Calculated properties

BaCdPF (P4/nmm), temperature: 300, carriers: electrons, doping: 19 by r²SCAN -> μe (AMSET, 300 K, second-best axis) 92 cm2/V·s, relative contribution of polar optical phonons to electron scattering in the pure crystal at 300 K 98 %, polar optical phonon scattering rate of electrons in the pure crystal at 300 K 87.1 per ps, μn from AMSET at 300 K and 10¹⁹ electrons/cm³ 99 cm2/V·s, n-type electrical conductivity from AMSET at a carrier density of 10¹⁹ cm⁻³ and T = 300 K 158 S/cm, n-type PF_max at 300 K (AMSET, best axis) 7.6 μW/(cm K²)